Ta5N6 (P63/mcm)
functional: PBEsol
unit cell volume (22 atoms): 239.8 Å³
volume per atom: 10.90 Å³

Mo5W11 (Pm)
functional: BEEF-vdW
unit cell volume: 257.1 Å³
number of atoms in the cell: 16

In2NP (P3m1)
functional: PBE
unit cell volume (4 atoms): 83.94 Å³

NiTiCl6 (P-31m)
functional: vdW-DF-cx
unit cell volume: 174.7 Å³
number of formula units Z: 1